PBE0 predicts that F48Hf8PdZn7 (R-3) (remark: the magnetic order is undecided) has a magnetic moment per formula unit of 2.00 μB.

r2SCAN meta-GGA predicts that Cu3Ge4Ni9Si2 (P-62m) has a magnetic moment per formula unit of 0.00 μB.

DFT (PBE) predicts that zirconium tetrafluoride (ZrF4) (Im-3m) has a magnetic moment per formula unit of 0.00 μB.

DFT-LDA gives Fe2Y3Zn (P4/mmm) (remark: another spin order may be lower) a magnetic moment per formula unit of 3.32 μB.

r2SCAN+D4 predicts that GeHf2I4N2 (Amm2) has a magnetic moment per formula unit of 0.00 μB.

r2SCAN+rVV10 predicts that Ba2ZnNpS5 (Cmc21) has a magnetic moment per formula unit of 0.00 μB.

r2SCAN+rVV10 predicts that FeNb3Se10 (Pm) has a magnetic moment per formula unit of 0.00 μB.

r2SCAN meta-GGA predicts that Au2CuHf3In3 (I-4m2) has a magnetic moment per formula unit of 0.00 μB.

r2SCAN+U predicts that Ni12Fe11TiO32 (R3m) (remark: the magnetic order is undecided) has a magnetic moment per formula unit of 6.00 μB.

HSE06 hybrid DFT gives BaO8Sr3Ti2 (P4mm) a magnetic moment per formula unit of 0.00 μB.

DFT (PBE) gives O4TiV (Pmc21) (remark: other calculations of this phase find no net moment) a magnetic moment per formula unit of 1.00 μB.

DFT-LDA gives yavapaiite-type BaGeO8P2 (C2/m) a magnetic moment per formula unit of 0.00 μB.

r2SCAN+U gives chromium dioxide (CrO2) (Cmcm) a magnetic moment per formula unit of 0.00 μB.

r2SCAN+rVV10 gives Ga2S5Sr2 (Pbca) a magnetic moment per formula unit of 0.00 μB.

TASK gives BaMnSn (P4/nmm) a magnetic moment per formula unit of 0.00 μB.

DFT-LDA gives AlMoO8Re (P3m1) a magnetic moment per formula unit of 0.00 μB.

HSE06 hybrid DFT gives Ba2MnSe6Ti (P-3m1) (remark: other calculations of this phase find no net moment) a magnetic moment per formula unit of 3.03 μB.

r2SCAN meta-GGA predicts that Ag2Cl5Cs2K (Immm) has a magnetic moment per formula unit of 0.00 μB.

r2SCAN meta-GGA predicts that CuP2PuZn (P3m1) has a magnetic moment per formula unit of 0.00 μB.

r2SCAN meta-GGA gives Ba3MoO7Tc (Cmcm) (remark: the magnetic order is undecided) a magnetic moment per formula unit of 1.00 μB.

r2SCAN+rVV10 predicts that InNaP2Sn (R3m) has a magnetic moment per formula unit of 0.00 μB.

r2SCAN meta-GGA predicts that As4ScSr3Y (P4/nmm) has a magnetic moment per formula unit of 0.00 μB.

HSEsol gives spinel MnO4V2 a magnetic moment per formula unit of 3.00 μB.

r2SCAN+rVV10 predicts that Cs2PbSe2 (Ibam) has a magnetic moment per formula unit of 0.00 μB.

optB86b-vdW gives Br2InTl (Pmmn) a magnetic moment per formula unit of 0.00 μB.

r2SCAN meta-GGA predicts that AgBi2Pb2Pd (F222) has a magnetic moment per formula unit of 0.00 μB.

DFT (PBE) gives Al2MnTc (Fm-3m) a magnetic moment per formula unit of 0.00 μB.

DFT (PBE) gives CsGeIr (P4/nmm) a magnetic moment per formula unit of 0.00 μB.

DFT (PBEsol) gives BiFeO3 (R3c) (remark: not the ground state) a magnetic moment per formula unit of 3.19 μB.

AM05 gives TiNiCo5 (P4/mmm) (remark: another spin order may be lower) a magnetic moment per formula unit of 7.54 μB.

r2SCAN meta-GGA gives K2LiO9Sb3 (Pn-3) a magnetic moment per formula unit of 0.00 μB.

MS2 predicts that rutile-type ruthenium dioxide has a magnetic moment per formula unit of 0.00 μB.